Simulation summary

## RuGdO4 [C2/c, monoclinic], temperature: 300 K
DFT (r2SCAN) results
third-order force as a percentage of the second-order force for classical thermal displacements: 16
percentage contribution of four-phonon processes to the scattering of heat-carrying phonons: 4
percent of lattice heat conduction due to interband phonon tunneling: 3

## Cu5Pt2 [C2/m, monoclinic]
DFT (r2SCAN) results
shear modulus G: 55 GPa
Young's modulus E: 152 GPa

## ordered SrAu2Ge1.5Si0.5 [P-4m2, tetragonal]
hybrid DFT (HSE06) results
theoretical energy band gap: 0.00 eV

## 4H-SiC [P63mc], F on C's site next to Ga on Si's site
hybrid DFT (HSE06) results
binding energy E_b (F_C^{3+} + Ga_Si^{-} → (F_C-Ga_Si)^{2+}, positive means attraction): 2.32 eV
binding energy E_b (F_C^{+} + Ga_Si^{-} → (F_C-Ga_Si)^{0}, positive means attraction): 1.34 eV

## CuPd8Si2 [Immm, orthorhombic]
DFT (r2SCAN) results
principal component of the electric field gradient at the copper site: 1.14 ×10²¹ V/m²
EFG asymmetry (Cu): 0.47
magnitude of the Cu quadrupole coupling constant: 6.04 MHz
position of the highest-frequency peak in the copper NQR spectrum: 3.13 MHz
principal component of the electric field gradient at the silicon site: 1.05 ×10²¹ V/m²
EFG asymmetry (Si): 0.30

## Na2Mn(SeO4)2·2H2O [P2_1/c, monoclinic]
r2SCAN+U results
3d-projected electron count per Mn site in the occupied bands: 5.1
band center ε_3d − E_VBM of occupied Mn states: -1.98 eV
1s-projected electron count per H site in the occupied bands: 0.4
band center ε_1s − E_VBM of occupied H states: -7.96 eV
4p-projected electron count per Se site in the occupied bands: 1.4
band center ε_4p − E_VBM of occupied Se states: -6.50 eV

## Cs3Cd(NO3)I4 [Pnma]
r2SCAN+rVV10 results
first-neighbor distance r(N–O): 1.25 angstrom
first-neighbor distance r(Cd–I): 2.78 angstrom
first-neighbor distance r(Cs–O): 2.99 angstrom

## MnNi4Rh [C2/m]
DFT (r2SCAN) results
ΔE_f: -0.10 eV/atom

## Al2GaAg5 [Immm, orthorhombic]
DFT (r2SCAN) results
unscreened Drude plasma energy: 7.07 eV
minimum principal-axis bare plasma energy ħω_p,min: 6.36 eV
energy of the lowest plasmon mode: 9.38 eV
negative of the ratio of the real to the imaginary part of the permittivity at 633 nm: 1.1
total solar absorptance of an opaque surface: 20 %
visible transmittance T_vis at a film thickness of 10 nm: 19 %

## OsHgSr2O6 [R3, rhombohedral]
DFT (r2SCAN) results
5d-projected electron count per Hg site in the occupied bands: 9.8
band center ε_5d − E_VBM of occupied Hg states: -6.73 eV
5d-projected electron count per Os site in the occupied bands: 5.0
band center ε_5d − E_VBM of occupied Os states: -5.37 eV
2p-projected electron count per O site in the occupied bands: 5.0
band center ε_2p − E_VBM of occupied O states: -3.53 eV

## La8Cu7O19 [C2/c]
DFT (r2SCAN) results
theoretical volume deformation potential of the minimum direct band gap: 2.08 eV
slope of ln(magnetic moment) vs. ln(volume): 0.40
bulk modulus −V(∂P/∂V): 146 GPa

## SrP [P-62m, hexagonal]
GW (G0W0@r2SCAN) results
theoretical E_g^dir: 2.15 eV
quasi-particle pole strength at the valence band top: 0.76
Z_CBM: 0.78
bandgap calculated with spin–orbit coupling (SOC): 1.53 eV
theoretical direct gap E_g,dir with spin-orbit coupling included: 2.13 eV

## CrCsTe2 [R3m, rhombohedral]
r2SCAN+rVV10 results
CBM effective mass: 1.40 m₀

## Sc4AlN3 [P63/mmc], (10-11) surface
DFT (r2SCAN) results
surface energy σ: 1.63 J/m²

## AlZnON [Pmc2_1, orthorhombic], Al vacancy defect (Vac_Al), Δμ from equilibrium with the host's decomposition products
r2SCAN with HSE06 band edges results
remark: further charges may be stable
defect formation energy ΔH_D,q (q = +3, E_F = E_V): 2.71 eV
defect formation energy ΔH_D,q (q = +2, E_F = E_V): 3.86 eV
defect formation energy ΔH_D,q (q = +1, E_F = E_V): 4.83 eV
defect formation energy ΔH_D,q (q = 0, E_F = E_V): 6.80 eV
defect formation energy ΔH_D,q (q = -1, E_F = E_V): 6.86 eV
defect formation energy ΔH_D,q (q = -2, E_F = E_V): 8.84 eV

## C13H9CdNO4 [C2/c, monoclinic]
r2SCAN+rVV10 shifted to the HSE06 gap results
refractive index at 589 nm at 49° to the c axis: 1.53
refractive index n_b at 589 nm: 1.85
index of refraction at 31° to the a-axis for a wavelength of 589 nm: 1.92